Calculated properties

crystal	symmetry	functional	result
trigonal Cu7MgS5Se3	P3m1, no. 156	PBEsol	unit cell volume (Z = 1) 296.0 Å³
Cd4Mg2Se5Te	Cm	r2SCAN	unit cell volume (24 atoms) 698.8 Å³; volume per atom 29.12 Å³
InLiZnS2	I-4m2	PBEsol	unit cell volume 195.7 Å³; number of atoms in the cell 10
orthorhombic PdNi2Ti3Ge3	Amm2, no. 38	PET-OMat-S (machine-learned potential)	unit cell volume 262.9 Å³; number of formula units Z 2; volume per atom 14.61 Å³
Ga5P4As	I-4m2	PBEsol	unit cell volume (20 atoms) 411.4 Å³
monoclinic Pt3Ru6NbTa2	C2/m, no. 12	r2SCAN+SOC	unit cell volume (Z = 2) 353.7 Å³
orthorhombic H5NCl2	Imm2, no. 44	HSE06+D3	unit cell volume 222.8 Å³; number of atoms in the cell 16
trigonal AlCu2Ni3	P-3m1, no. 164	EAM (force field)	unit cell volume (Z = 2) 143.3 Å³
NaWO3	Pm-3m	PBE	unit cell volume (5 atoms) 59.03 Å³
LiCuGa2Se4	I-4	SevenNet-0 (machine-learned potential)	unit cell volume 372.0 Å³; number of formula units Z 2
orthorhombic TaTiZr2P2	Immm, no. 71	r2SCAN	unit cell volume (Z = 2) 201.8 Å³
orthorhombic Rh3CoY2B4C2	C222, no. 21	r2SCAN	unit cell volume (Z = 2) 284.4 Å³